crystal  symmetry  system  functional  result
LaSe (lanthanum monoselenide)  Fm-3m, #225  keeping the LaSb lattice  MACE-MPA-0 (machine-learned potential)  bulk modulus 25 GPa
CoAl3  P4/mmm  -  EAM (force field)  lowest ω_opt(Γ) (< 0 if imaginary) 134.4 1/cm
Ba6PtI10  P-1, #2  -  r2SCAN+rVV10  V/N 46 Å³/atom
FrCuCl3  C2/c, #15  -  r2SCAN+rVV10  theoretical density 4.79 g/cm³; E_compound − E_competing phases -27 meV per atom
TaWSi4  Cmmm, #65  -  PET-OMat-S (machine-learned potential)  V/N 14 Å³/atom
KNaTl  Cmcm, #63  -  r2SCAN meta-GGA  theoretical density 4.11 g/cm³; E_coh per atom 1.41 eV/atom; total DOS at the Fermi energy 0.564 per eV per atom
KMn2F6  Fm-3m, #225  -  r2SCAN+U  energy of the lowest non-ferromagnetic order relative to the ferromagnetic state 18.5 meV per magnetic atom
Ni2RhBe3  P4/mmm, #123  -  r2SCAN meta-GGA  theoretical density 7.29 g/cm³; E_compound − E_competing phases 43 meV per atom; E_coh per atom 4.88 eV/atom; total DOS at the Fermi energy 0.31 per eV per atom